- orthorhombic intermetallic MgZn₂Ga₇ [No. 65]: r²SCAN width of the hyperbolic region 0.00 eV, average interband ε₂ between 800 and 2500 nm 65
- orthorhombic CsUTeO₆ [No. 74]: r²SCAN average volume of cesium atoms by Bader partitioning 39.2 Å3, average volume of uranium atoms by Bader partitioning 15.4 Å3, average volume of tellurium atoms by Bader partitioning 8.4 Å3, average volume of oxygen atoms by Bader partitioning 15.7 Å3
- orthorhombic ZrCrB₄ (zirconium chromium boride) [No. 55]: r²SCAN (remark: metallic, and in good metals electrons carry most of the heat) ratio of bulk to shear moduli (K/G) 1.12, longitudinal sound velocity 9.75 km s⁻¹, shear-wave speed cs 6.23 km s⁻¹, average sound speed v_avg 6.84 km s⁻¹, Debye temperature (ΘD) 978 K, lower limit of lattice thermal conductivity 2.8 W/mK
- orthorhombic RbNbTeO₆ [No. 74]: r²SCAN energy separation between the two highest valence bands 0.00 eV
- AsN [Cm]: r2SCAN+rVV10 per-atom electron population of the occupied As(4s) states 1.8, occupied As 4s band centre relative to the VBM -9.80 eV, per-atom electron population of the occupied As(4p) states 3.0, occupied As 4p band centre relative to the VBM -2.43 eV, per-atom electron population of the occupied N(2p) states 3.0, occupied N 2p band centre relative to the VBM -6.58 eV
- orthorhombic LaScC (lanthanum scandium carbide) [No. 59], (010) face, 13.7 Å film: HSE06 DOS near EF (about ±0.2 eV) 0.523 states/eV per atom
- monoclinic C₁₂H₁₂I₂N₂Zn [No. 15]: r2SCAN+rVV10 effective electron mass at 10° to the a* axis 10 m0, effective electron mass at 10° to the c direction 13 m0, me* along b 22 m0
- orthorhombic La₅RuGe₂ (lanthanum ruthenium germanide) [No. 55]: r²SCAN distance between the nearest lanthanum and ruthenium atoms 2.70 Å, distance between the nearest lanthanum and germanium atoms 3.18 Å
- monoclinic Mg₈Pt₄Pd₂ZnIn [No. 10]: PBEsol mean bond length at the In site for 14-fold coordination 2.977 Å, mean bond length at the Zn site for 14-fold coordination 2.936 Å
- tetragonal Pd₄S (palladium sulfide) [No. 114]: r²SCAN formation energy per atom -0.22 eV/atom; vs expt.: formation enthalpy -67 kJ/mol (298 K)
- ScWRu2 [P4/mmm]: r²SCAN average interband ε₂ between 800 and 2500 nm 30
- tetragonal intermetallic CeCuGa₃ [No. 107]: r²SCAN partial DOS of Ce 5d states at EF per eV and Ce atom 0.47, partial DOS of Ce 4f states at EF per eV and Ce atom 0.83, partial DOS of Cu 3d states at EF per eV and Cu atom 0.076, partial DOS of Ga 4s states at EF per eV and Ga atom 0.032, partial DOS of Ga 4p states at EF per eV and Ga atom 0.19
- Cr2AlC [R-3m]: r²SCAN net spin moment 0.00 μ_B/atom
- 2D heterostructure SnS₂/GeS: HSE06 with r2SCAN's spin-orbit shift theoretical energy gap of GeS 2.38 eV, theoretical energy gap of SnS₂ 2.46 eV
- Nb6Pt7 [R-3m]: PBEsol softest optical mode frequency at q = 0 (negative if unstable) 27.88 1/cm
- Gd₃Si₅/In₂AsP (110): r2SCAN with HSE06 band edges (remark: this method failed a lab check: a barrier's change between two contacts on one III–V crystal; this method failed a lab check: a barrier's change between two nitrides or other such compounds on Si or Ge; 4f levels left out) electron Schottky barrier -0.0925 eV, hole Schottky barrier 0.843 eV
- monoclinic LaNb₃O₉ (lanthanum niobium oxide) [No. 5]: r²SCAN (remark: signs depend on the cell's orientation) ionic contribution to the clamped EO tensor element r61 56.3 pm/V, ionic contribution to the clamped EO tensor element r22 39.6 pm/V, ionic contribution to the clamped EO tensor element r43 25.2 pm/V, ionic contribution to the clamped EO tensor element r32 18.3 pm/V, ionic contribution to the clamped EO tensor element r12 10.7 pm/V, ionic contribution to the clamped EO tensor element r63 -10.9 pm/V
- tetragonal intermetallic Cu₆InSn [No. 129], 2 + 2 superlattice: vdW-DF-C09 DOS near EF (about ±0.4 eV) 0.264 states/eV per atom
- L12 FeCu₃: HSE12 (remark: not the ground state) softest optical mode frequency at q = 0 (negative if unstable) 158.0 1/cm
- Na2LiCoH6 [Fm-3m], (110) surface, 9.9 Å film: r²SCAN surface IP 4.72 eV
- triclinic Ga₁₂Al₉Ge₂P₁₉ [No. 1], middle pair: HSE06 theoretical largest spacing between adjacent energy levels near the Fermi level 1.700 eV, theoretical highest occupied to lowest unoccupied eigenvalue gap 0.000 eV
- D022 NbPd₃: r²SCAN softest optical mode frequency at q = 0 (negative if unstable) 147.9 1/cm
- tetragonal KNaIn₂Br₈ (potassium sodium indium bromide) [No. 119]: r2SCAN+rVV10 shifted to the HSE06 gap refractive index n (λ → ∞) 1.74, ε_inf 3.04, refractive index at 589 nm 1.79, long-wavelength birefringence 0.089, refractive-index anisotropy at 589 nm 0.105, Abbe number Vd 23
- cubic intermetallic IrZn₄ [No. 229]: r²SCAN reflectivity for light of wavelength 450 nm 37 %, reflectivity for light of wavelength 550 nm 36 %, reflectivity for light of wavelength 633 nm 40 %, reflectivity for light of wavelength 650 nm 38 %
- monoclinic V₂OH₄ [No. 12]: PBEsol+DMFT theoretical band gap 0.00 eV
- high-temperature monoclinic BiPO₄, Sn-on-Bi substitution (Sn_{Bi}), in the growth that favours it most: r2SCAN with HSE06 band edges (remark: further charges may be stable) formation energy with the Fermi level at midgap 1.07 eV
- monoclinic intermetallic Cr₃RuRh₆ [No. 11]: r²SCAN avg. Bader charge (Cr) 0.89 e, avg. Bader charge (Ru) 0.02 e, avg. Bader charge (Rh) -0.45 e
- tetragonal intermetallic Mn₃Fe₃Co₂Ni₂ [No. 99], -2.25% biaxial strain in the (001) plane: SevenNet-l3i5 (machine-learned potential) elastic strain energy 8.421 meV per atom, mean biaxial stress (tension positive) -6.886 GPa
- orthorhombic intermetallic MnNi₅(100) slab [No. 65], 3.5 Å film: PBEsol net spin moment 1.21 μ_B/atom
- tetragonal LaRuAl₄Si₂ (lanthanum ruthenium aluminum silicide) [No. 123]: r²SCAN principal component of the electric field gradient at the lanthanum site 6.33 ×10²¹ V/m², asymmetry parameter of the electric field gradient at La 0.00, abs(CQ) for La 31.6 MHz, highest zero-field quadrupole resonance frequency of the La nuclei 6.76 MHz, principal component of the electric field gradient at the ruthenium site -1.55 ×10²¹ V/m², asymmetry parameter of the electric field gradient at Ru 0.00
- rhombohedral Cs₄B₆Bi₅Sb₆ [No. 146]: r²SCAN phonon mean free path at 50% cumulative lattice thermal conductivity at 300 K (BTE, r2SCAN) 16.0 nm, 4-phonon to total scattering rate ratio for heat-carrying modes (phonon BTE, r2SCAN, 300 K) 14.0 %
- Ba3Sr2SnS6 [C2]: r2SCAN+rVV10+SOC (remark: doubtful) hole eff. mass (directional harmonic avg.) 1.337 m0